Q: What does GGA-PBE give for hexagonal Al1 Ga1 N1 P1 (space group P-6m2)?
A: The cell volume V is 63.58 Å³, the number of atoms in the cell is 4 and the volume per atom is 15.90 Å³.

Task: estimate the r2SCAN+rVV10 result for orthorhombic Fe1 Ge1 S2 (space group Pmn21).
Answer: cell volume V 163.4 Å³ and number of formula units Z 2

Task: estimate the PBE+D3(BJ) result for Mo3SnS5Se3 (space group P3m1).
Answer: cell volume V 231.1 Å³ and number of formula units Z 1

Task: estimate the r2SCAN+SOC result for hexagonal Al6 Lu1 Y1 (space group P-6m2).
Answer: cell volume V (Z = 1) 151.7 Å³